First-principles data

With r²SCAN, we obtain for trigonal trigermanium tetranitride(10-10) surface (P31c) (top layer Ge, then Ge and 2 N) a work function of 5.70 eV.

With r2SCAN with HSE06 band edges, we obtain for Cr on Zr's site in SrZrF6 (Cmme) a transition level above valence band (+2/+1) of 1.03 eV, a transition level below conduction band (+2/+1) of 7.69 eV, a transition level above valence band (+1/0) of 2.04 eV, a transition level below conduction band (+1/0) of 6.68 eV, a transition level above valence band (0/-1) of 3.80 eV and a transition level below conduction band (0/-1) of 4.92 eV.

With r²SCAN, we obtain for HoNiPb5 (Cmcm) an energy of formation of -0.17 eV per atom.

Calculations on triclinic Cl2O11Te4Zr2 (P-1) with r2SCAN+rVV10 yield a gap slope with pressure of -24.6 meV/GPa, a calculated gap slope with log volume of 0.77 eV, a calculated least direct gap slope with log volume of 1.13 eV and a hydrostatic bulk modulus of 31.3 GPa.